* B₈CuO₁₆Tb₂ (P2₁/c, no. 14): r2SCAN net magnetic moment excluding 4f moments 1 μB per formula unit, non-4f contribution to the magnetisation 0.044 T
* Br₅PmPu (P2₁/m, no. 11): r2SCAN+rVV10 net magnetic moment excluding 4f moments 6 μB per formula unit, non-4f contribution to the magnetisation 0.33 T
* HoNiO3 (Pnma): r2SCAN (remark: 4f levels left out) net magnetic moment excluding 4f moments 1 μB per formula unit, non-4f contribution to the magnetisation 0.22 T
* CsMnTe₃Tm (Cmcm, no. 63): r2SCAN+rVV10 net magnetic moment excluding 4f moments 0.00 μB per formula unit